Within r²SCAN+rVV10, the (111) surface of michenerite (BiPdTe) (top layer 3 Te, then 3 Bi and, on the other side, top layer Bi, then 4 Pd) is found to have a mean surface energy of 0.93 J/m² and a mean tensile surface stress averaged over directions of 1.0 N/m.

The (210) surface of CsSrF₃ (Pm3̄m, #221) (top layer SrF₂, then CsF and, on the other side, top layer CsF, then SrF₂) was studied in DFT-r2SCAN, where its mean surface energy equals 0.50 J/m², its filled surface states above valence top equals 0.90 eV and its mean tensile surface stress averaged over directions equals 0.4 N/m.

The (0001) surface of NiAs-type CrSb (P6₃/mmc, #194) (top layer Cr, then Sb and, on the other side, top layer Sb, then Cr) was studied in DFT-r2SCAN, where its mean surface energy equals 1.28 J/m² and its mean tensile surface stress averaged over directions equals -0.2 N/m.

The (110) surface of Na₂NiCrF₇ (Imma, #74) (top layer a half layer of F, then F and 2 F) was studied in r²SCAN+U, where its mean surface energy equals 0.71 J/m², its filled surface states above valence top equals 0.87 eV, its empty surface states below conduction bottom equals 1.35 eV and its mean tensile surface stress averaged over directions equals 0.9 N/m.

The (001) surface of Sc3Ge7 (Cmmm) (ending in Sc2Ge3 over ScGe4 and, on the other side, ending in ScGe4 over Sc2Ge3) was studied in DFT-r2SCAN, where its mean surface energy equals 1.08 J/m² and its mean tensile surface stress averaged over directions equals 1.3 N/m.

Within DFT-r2SCAN, the (001) surface of NaAuIn2 (Cmcm) (ending in NaAu over In and, on the other side, ending in In over In) is found to have a mean surface energy of 0.80 J/m² and a mean tensile surface stress averaged over directions of 0.2 N/m.

Within DFT-r2SCAN, the (001) surface of TaNb₂Ir (P4₂/mmc, #131) (top layer a half layer of Ta, then Nb₂Ir) is found to have a mean surface energy of 2.92 J/m² and a mean tensile surface stress averaged over directions of 3.2 N/m.

Within DFT-r2SCAN, the (100) surface of La₂MgCu₂ (P4/mbm, #127) (top layer Mg, then Cu and, on the other side, top layer Cu, then La) is found to have a mean surface energy of 1.03 J/m² and a mean tensile surface stress averaged over directions of 0.4 N/m.

The (20-1) surface of Ag2InGaTe2Se2 (C2) (ending in AgInTe2 over AgGaSe2 and, on the other side, ending in AgGaSe2 over AgInTe2) was studied in r²SCAN+rVV10, where its mean surface energy equals 0.42 J/m² and its mean tensile surface stress averaged over directions equals 0.6 N/m.

The (100) surface of GeSi₆₄ (P4̄3m, #215) (top layer 8 Si, then 8 Si, 8 Si, 8 Si, 8 Si, 8 Si and 8 Si and, on the other side, top layer GeSi₈, then 8 Si) was studied in DFT-r2SCAN, where its mean surface energy equals 1.26 J/m² and its mean tensile surface stress averaged over directions equals 1.0 N/m.

The (112̄1) surface of TbPtIn (P6̄2m, #189) (top layer PtIn, then Tb and, on the other side, top layer 2 Pt, then 2 Tb) was studied in DFT-r2SCAN, where its mean surface energy equals 1.17 J/m² and its mean tensile surface stress averaged over directions equals 1.3 N/m.

The (101) surface of D022 VNi3 (I4/mmm) (ending in Ni over Ni and V and, on the other side, ending in Ni over V) was studied in DFT-r2SCAN, where its mean surface energy equals 3.18 J/m² and its mean tensile surface stress averaged over directions equals 2.8 N/m.